Cr-Co-Ni compound CrCo2Ni in No. 166 by r2SCAN → energy above the convex hull 131 meV per atom, cohesive energy of the solid 4.28 eV per atom, density of states at the Fermi energy 0.85 per eV per atom, γ_band 8.04 mJ/(mol K²), theoretical density 8.56 g/cm³
Ba2InGa in P4/mmm by r2SCAN → energy above the convex hull 89 meV per atom, cohesive energy of the solid 2.77 eV per atom, density of states at the Fermi energy 0.07 per eV per atom, γ_band 0.64 mJ/(mol K²), theoretical density 5.16 g/cm³
Ca2MnPd5Cu2 in P4/mbm by r2SCAN → energy above the convex hull 65 meV per atom, cohesive energy of the solid 4.04 eV per atom, density of states at the Fermi energy 0.27 per eV per atom, γ_band 6.3 mJ/(mol K²), theoretical density 7.82 g/cm³
YScCo2Ge2 (yttrium scandium cobalt germanide) in No. 164 by r2SCAN → energy above the convex hull 21 meV per atom, cohesive energy of the solid 4.88 eV per atom, density of states at the Fermi energy 0.36 per eV per atom, γ_band 5.04 mJ/(mol K²), theoretical density 6.47 g/cm³